monoclinic K3Si3B2O10Cl (space group C2, monoclinic) was studied in r²SCAN, where its volume of the unit cell (38 atoms) equals 538.5 Å³ and its volume per atom equals 14.17 Å³.